Simulation summary

K2LiGaSb2 [Ibam] by r²SCAN+rVV10 → distance between the nearest gallium and antimony atoms 2.74 Å, distance between the nearest lithium and antimony atoms 2.91 Å, distance between the nearest potassium and antimony atoms 3.46 Å
triclinic C7H5Br2NO2 [P-1] by r²SCAN+rVV10 → distance between the nearest hydrogen and oxygen atoms 0.98 Å, distance between the nearest carbon and hydrogen atoms 1.08 Å, distance between the nearest carbon and nitrogen atoms 1.28 Å, distance between the nearest carbon and oxygen atoms 1.34 Å, shortest C–C distance 1.38 Å, distance between the nearest carbon and bromine atoms 1.89 Å